Calculated properties

## Pb6In10S21 in C2/m
r2SCAN meta-GGA results
average partial charge on lead by Bader partitioning: 1.12 e
average partial charge on indium by Bader partitioning: 1.43 e
average partial charge on sulfur by Bader partitioning: -1.00 e

## α-aluminum oxide in R-3c, interstitial copper (Cu(i))
HSE06 hybrid DFT results
remark: the host may rearrange around Cu_i(-1); shallow levels aren't counted
q_min (most negative stable charge): -1 e

## MgTiN2 in I41/amd
r2SCAN meta-GGA results
G-modulus: 173 GPa
tensile modulus: 415 GPa
Poisson's ratio ν: 0.20
calculated density: 4.29 g/cm3
B: 229 GPa
universal anisotropy index A^U: 0.19

## molybdenum tungsten oxide (Mo3WO12) in P1
HISS results
electron effective mass: 0.56 m₀

## CoNiP2S6 in C2
r2SCAN+rVV10 results
ratio of bulk to shear moduli (K/G): 1.63
longitudinal sound velocity: 4.66 km/s
transverse sound velocity: 2.71 km/s
mean acoustic wave velocity: 3.00 km/s
θD: 337 K
amorphous limit of the lattice thermal conductivity: 0.79 W m-1 K-1

## B5P2AsBi2 in C2, at 5 GPa
DFT (PBEsol) results
lowest optical phonon frequency at Γ (imaginary shown as negative): 119.6 cm⁻¹
average high-frequency dielectric constant: 12.57
long-wavelength refractive index n∞ averaged over polarisation directions: 3.545

## Co75Ga6Hf19 glass
r2SCAN meta-GGA results
remark: a learned potential made the glass
vibrational specific heat (harmonic, T = 500 K): 0.295 J/(g K)
vibrational specific heat (harmonic, T = 600 K): 0.297 J/(g K)

## SnK2BrI3 in Immm
PET-OMat-S (machine-learned potential) results
remark: without LO-TO splitting
top zone-centre optical mode: 99 cm⁻¹

## HZO (HfZrO4) in Pc, tungsten–vacancy defect pair (W(Hf)–V(Zr)), an ordered alloy
PBE0 results
remark: some electrons of W_Hf–v_Zr(-7) may be the host's own; W_Hf–v_Zr(-7) may not be converged; a level of W_Hf–v_Zr may be missing
charge-state transition level (-4/-7) referenced to the VBM: 5.79 eV

## La-Nb-Bi compound La3NbBi5 in P63/mcm
vdW-DF2 results
remark: doubtful: it includes the strain energy of another functional's geometry
enthalpy of formation: -0.53 eV/atom

## wolframite-type scandium tantalate
HSE06 hybrid DFT results
calculated VBM–CBM gap: 5.86 eV

## Mg-Co-Pt compound Mg3CoPt12 in P4/mmm
r2SCAN meta-GGA results
volume per atom: 15.0 Å³/atom

## NiAs-type barium monoxide in P63/mmc
r2SCAN meta-GGA results
bandgap pressure coefficient αP: 10.4 meV/GPa
calculated band gap volume deformation potential: -0.77 eV
calculated volume deformation potential of the minimum direct band gap: 0.18 eV
B: 74.4 GPa
expt.: BaO (6-coordinated, Fm-3m): bulk modulus 66.2 GPa

## CdNSe3 in R-3
rVV10 results
remark: without LO-TO splitting
top zone-centre optical mode: 608 cm⁻¹

## FrTi2Br7 in P21/m
r2SCAN+U+rVV10 results
francium electric field gradient (Vzz): 2.65 ×10²¹ V/m²
EFG asymmetry parameter η at the Fr site: 0.68
titanium electric field gradient (Vzz): 6.32 ×10²¹ V/m²
EFG asymmetry parameter η at the Ti site: 0.02
Ti quadrupolar coupling magnitude: 37.7 MHz
maximum titanium nuclear quadrupole resonance (NQR) frequency: 8.08 MHz

## Au-In-Sn-Bi compound Au2InSnBi in C2/m
r2SCAN+rVV10 results
indium electric field gradient (Vzz): -7.62 ×10²¹ V/m²
EFG asymmetry parameter η at the In site: 0.15
In quadrupolar coupling magnitude: 142 MHz
maximum indium nuclear quadrupole resonance (NQR) frequency: 23.7 MHz
tin electric field gradient (Vzz): 3.30 ×10²¹ V/m²
EFG asymmetry parameter η at the Sn site: 0.51

## lead cadmium selenide (PbCdSe2) in P4/nmm
HSEsol results
calculated Eg (direct): 1.227 eV
directionally averaged hole effective mass (harmonic mean): 0.243 m₀

## BaLa5P6 in C2/m
r2SCAN+rVV10 results
mean energy of the filled phosphorus 3p states measured from the Fermi level: -1.05 eV

## antifluorite potassium selenide
r2SCAN+rVV10 results
elastic constant C11: 31.1 GPa
elastic constant C12: 12.3 GPa
elastic constant C44: 8.2 GPa

## Y5In2Te2 in Cmce
r2SCAN+rVV10 results
Fermi-level density of states g(EF) in the presence of SOC: 0.42 per eV per atom

## In3Ta3O12B2 in P-62m
r2SCAN meta-GGA results
formation energy relative to the convex hull: 117 meV per atom
cohesive energy: 6.31 eV/atom
calculated density: 6.84 g/cm3
formation energy per atom including spin-orbit coupling: -2.426 eV/atom

## calcium cobalt rhodium arsenide (CaCoRhAs2) in I-4m2
r2SCAN with spin–orbit coupling results
μ_orb of Co (spins ∥ c): 0.057 Bohr magnetons
m_orb(Co) for M ∥ [110]: 0.053 Bohr magnetons

## kappa-Ga2O3 in Pna21
r2SCAN meta-GGA results
elastic constant C44: 78.4 GPa
elastic constant C55: 52.1 GPa
elastic constant C66: 98.6 GPa

## thallium mercury zirconium fluoride (TlHgZrF7) in Cmcm
r2SCAN meta-GGA results
effective mass of electrons along the crystallographic a axis: 0.73 m₀
electron effective mass along b: 0.85 m₀
effective electron mass in the c direction: 1.0 m₀

## ZrMoSeTe3 in P3m1, +2.25% shear strain between [11-20] and [0001]
rVV10 results
calculated VBM–CBM gap: 0.00 eV

## zincblende cuprous bromide
LAK results
enthalpy of formation: -0.44 eV/atom
expt.: formation enthalpy -105 kJ/mol (single crystal, 298.15 K)

## zirconium palladium aluminum silicide (Zr3PdAl3Si2) in P-62m
r2SCAN meta-GGA results
remark: metallic, and in good metals electrons carry most of the heat
Wiedemann–Franz estimate of κe at T = 300 K: 5.8 W m-1 K-1
ratio of bulk to shear moduli (K/G): 2.21
longitudinal sound velocity: 6.33 km/s
transverse sound velocity: 3.37 km/s
mean acoustic wave velocity: 3.76 km/s
θD: 436 K
amorphous limit of the lattice thermal conductivity: 1.1 W m-1 K-1

## Mn4Ru4Rh4SiGe3 in P-43m
DFT (PBEsol) results
DOS within ~0.4 eV of EF: 0.536 states/eV per atom
spin polarization P close to the Fermi level: 86.37 %
largest on-site spin moment: 3.432 Bohr magnetons
mixing energy relative to MnRuRhGe and MnRuRhSi in the F-43m structure: -0.022 meV per atom

## potassium strontium phosphate (KSrPO4) in Pnma, (101) surface, terminated by 2 O over K, from the bulk band edges
HSE06 hybrid DFT results
surface IP: 6.58 eV

## CaAl4Si2O10(OH)2 in Cc, holes
HSE06 with spin–orbit coupling results
remark: The holes are so heavy that they may hop rather than move in bands, which the calculation assumes
S (900 K, doping 1e+18 cm⁻³): 838 uV/K
S (900 K, doping 1e+19 cm⁻³): 639 uV/K
S (900 K, doping 1e+20 cm⁻³): 441 uV/K
S (900 K, doping 1e+21 cm⁻³): 241 uV/K

## C4H5N9Zn in P21/c
r2SCAN+rVV10 results
mean Zn Bader volume: 10.9 Å³
mean C Bader volume: 7.2 Å³
mean N Bader volume: 13.2 Å³
mean H Bader volume: 5.6 Å³

## chalcopyrite beryllium silicon nitride
r2SCAN meta-GGA results
nitrogen electric field gradient (Vzz): -1.73 ×10²¹ V/m²
EFG asymmetry parameter η at the N site: 0.96
N quadrupolar coupling magnitude: 0.854 MHz
maximum nitrogen nuclear quadrupole resonance (NQR) frequency: 0.845 MHz